First-principles data

- InTiS2 (space group P3m1): r2SCAN+rVV10 energy above the hull (EAH) 35 meV atom⁻¹, cohesive energy per atom 4.61 eV/atom, density of states at the Fermi energy 0.52 per eV per atom, unrenormalised electronic heat capacity coefficient 4.88 mJ/(mol K²), crystallographic density Dx 4.53 g/cm3
- Sr2AuZn4Si3 (space group P-4m2): DFT-r2SCAN energy above the hull (EAH) 77 meV atom⁻¹, cohesive energy per atom 3.07 eV/atom, density of states at the Fermi energy 0.27 per eV per atom, unrenormalised electronic heat capacity coefficient 6.3 mJ/(mol K²), crystallographic density Dx 6.17 g/cm3, heat of formation with spin-orbit effects included -0.380 eV/atom